Simulation summary

rhombohedral ordered Sn$_{0.3}$Ge$_{0.6}$Si$_{0.1}$ [R3m, rhombohedral] by vdW-DF2 -> unit-cell volume (hexagonal axes) 897.5 Å³, number of atoms in the cell 30
tetragonal ZrNbGe [I4/mmm, tetragonal] by HSE -> cell volume V (12 atoms) 221.5 Å³